First-principles data

formula & space group & theory & remark & result \\
\hline
yttrium bismuth magnesium oxide (YBiMg$_2$O$_6$) & R3 & r2SCAN & - & calculated E$_g$ (nonpolar reference) 2.89 eV \\
MgAgAu & Cmcm & r2SCAN & - & N(E$_F$) 0.24 per eV per atom \\
CsRbH2S2 & Pm & MACE-MPA-0 (machine-learned potential) & without LO-TO splitting & highest-frequency Γ mode without LO–TO splitting 2629 cm^-1 \\
BaAuZn$_2$Al intermetallic & I4mm & r2SCAN & - & absolute value of eQV_zz/h at the zinc nucleus 7.64 MHz; max. NQR freq. (Zn) 2.11 MHz; principal EFG component V$_{zz}$ at the Al site 0.32 ×10²¹ V/m²; EFG asymmetry (Al) 0.00; absolute value of eQV_zz/h at the aluminum nucleus 1.14 MHz; max. NQR freq. (Al) 0.341 MHz \\